When Cs2SrCdBr6 (I4/m) is calculated with r2SCAN+rVV10 (remark: with a line 91% as strong at 77 cm⁻¹), the strongest Raman mode frequency is 175 cm-1.